Task: estimate the r²SCAN+rVV10 result for a-Si3H2 (density 1.896 g/cm³) (remark: a learned potential made the glass).
Answer: E 61.4 GPa, mean coordination number ⟨r⟩ 4.00, average bond length 2.340 Å, formation energy per atom (E_form) 0.175 eV atom⁻¹ and pressure 1.6 GPa

Task: estimate the r²SCAN+rVV10 result for cesium cadmium telluride (Cs6Cd6Te11) [P1].
Answer: E 14 GPa

Task: estimate the r²SCAN result for rutile NbO2 [P42/mnm].
Answer: E 268 GPa

Q: What does r²SCAN+rVV10 give for amorphous silicon-hydrogen (95 at.% Si and 5 at.% H, density 2.404 g/cm³) (remark: a learned potential made the glass)?
A: The E is 118.776 GPa, the average bond length is 2.336 Å, the formation energy per atom (E_form) is 0.265 eV atom⁻¹ and the pressure is 3.342 GPa.